crystal, theory, remark, result
film of CrB(010) [Cmcm] on ZnCl₂(010) [Pna2₁], r2SCAN+rVV10, this method failed a lab check: work of separation, work of separation 1.37 J/m²
film of GeO₂(110) [P4₂/mnm] on RbAu(110) [Pm3̄m], r2SCAN+rVV10, -, work of separation 0.59 J/m²; shortest distance across 2.75 Å; interface dipole 2.53 eV
Cu₃Au(111)–RuSi(110) interface, r2SCAN+rVV10, -, work of separation 3.03 J/m²; work of adhesion (at most twice the metal's surface energy) 3.03 J/m²; contact angle 31 degrees; spacing 2.12 Å
film of VN(100) [Fm3̄m] on V₃Ge(100) [Pm3̄n], r2SCAN+rVV10, -, work of separation 3.53 J/m²; shortest distance across 1.86 Å; contact potential -0.194 eV
film of Nb₅Te₄(110) [I4/m] on YMg(110) [Pm3̄m], r2SCAN+rVV10, -, work of separation 1.48 J/m²; shortest distance across 2.74 Å; contact potential 0.16 eV
AgMg(110)–TaN-terminated Ta₂N(1̄21̄1) interface, r2SCAN+rVV10, -, work of separation 2.34 J/m²; work of adhesion (at most twice the metal's surface energy) 2.18 J/m²; contact angle 0 degrees; spacing 2.31 Å
film of CoSi₂(111) [Fm3̄m] on ScN(100) [Fm3̄m], r2SCAN+rVV10, this method failed a lab check: work of separation, work of separation 1.79 J/m²
P21/c Ba3P14(010) on I4/mmm Ca4As2O(001), r2SCAN+rVV10, -, work of separation 0.473 J/m²; shortest distance across 2.87 Å; interface dipole 1.09 eV
R-3m AgInO2(01-12) on I-42d CdSiAs2(110), r2SCAN+rVV10, -, work of separation 1.27 J/m²; shortest distance across 1.61 Å; interface dipole -0.50 eV
"film of ZrB₁₂(100) [Fm3̄m] on Na₂S₅(011) [Pnma], fit 3", r2SCAN+rVV10, this method failed a lab check: work of separation, work of separation 1.69 J/m²
film of CsPbCl₃(110) [Pm3̄m] on ZnO(112̄0) [P6₃mc], r2SCAN+rVV10, -, work of separation 0.612 J/m²; shortest distance across 2.32 Å; interface dipole -0.342 eV
film of AuZn(100) [Pm3̄m] on BaS(100) [Fm3̄m], r2SCAN+rVV10, this method failed a lab check: work of separation, work of separation 0.926 J/m²
film of LaSb(100) [Fm3̄m] on AlInP₂(001) [P4̄m2] [zincblende (100)], r2SCAN+rVV10, this method failed a lab check: work of separation, work of separation 0.84 J/m²
film of BaAg₂(011) [Imma] on Ir(111) [Fm3̄m], r2SCAN+rVV10, -, work of separation 2.41 J/m²; shortest distance across 2.71 Å; contact potential -3.28 eV
Fd-3m LiZn(100) on Fm-3m Th(111), r2SCAN+rVV10, -, work of separation 1.80 J/m²; shortest distance across 3.04 Å; contact potential -0.21 eV
"film of Al(111) [Fm3̄m] on BiNbO₄(100) [Pnna], fit 2", r2SCAN+rVV10, this method failed a lab check: work of separation, work of separation 1.71 J/m²